First-principles data

formula, space group, system, theory, remark, result
diamond cubic Si, Fd-3m, Sb on Si's site next to interstitial Si, r2SCAN meta-GGA, Sb_Si–Si_i(+1) is lower with its parts further apart, complex binding energy for Sb_Si⁺ + Siᵢ⁰ ⇌ (Sb_Si-Siᵢ)⁺ (positive = bound) -0.09 eV
baddeleyite (zirconium dioxide), -, Zr-site Ga complexed with Zr-site Sc, HSE06 hybrid DFT, the host may rearrange around Ga_Zr–Sc_Zr(0); the host may rearrange around Ga_Zr(+2); the host may rearrange around Sc_Zr(+1), complex binding energy for Fermi level at the host's own trapped hole's level (positive = bound) 1.04 eV
IGZO (InGaZnO₄), "P2/m, No. 10", "Ga-site Al complexed with Zn-site Al, compositionally ordered alloy", PBE0, -, complex binding energy for Al_Ga⁰ + Al_Zn⁺ ⇌ (Al_Ga-Al_Zn)⁺ (positive = bound) 0.00 eV
c-indium(III) oxide, -, In-site Ge complexed with In-site Si, PBE0, -, complex binding energy for Ge_In⁺ + Si_In⁺ ⇌ (Ge_In-Si_In)²⁺ (positive = bound) 0.00 eV
α-quartz SiO2, P3221, C on O's site next to interstitial Na, PBE0, C_O–Na_i(+1) is lower with its parts further apart, complex binding energy for C_O⁰ + Naᵢ⁺ ⇌ (C_O-Naᵢ)⁺ (positive = bound) -0.06 eV
rutile tin dioxide, -, Sn-site Al complexed with Sn-site Zn, PBE0, the host may rearrange around Al_Sn–Zn_Sn(-1), complex binding energy for Al_Sn⁻ + Zn_Sn⁰ ⇌ (Al_Sn-Zn_Sn)⁻ (positive = bound) 0.94 eV
α-quartz germania, "P3₁21, No. 152", Ge-site Hf complexed with Ge-site Y, HSE06 hybrid DFT, Hf_Ge–Y_Ge(-1) is lower with its parts further apart; Y_Ge can rearrange into a lower defect, complex binding energy for E_F at midgap (positive = bound) -0.23 eV; complex binding energy for E_F at the CBM (positive = bound) -0.23 eV
romarchite (tin monoxide), -, Sn-site K complexed with O-site N, HSE06 hybrid DFT, -, complex binding energy for E_F at the VBM (positive = bound) -0.84 eV; complex binding energy for E_F at midgap (positive = bound) -0.84 eV; complex binding energy for E_F at the CBM (positive = bound) -0.84 eV; complex binding energy for neutral pair from neutral constituents (positive = bound) -0.84 eV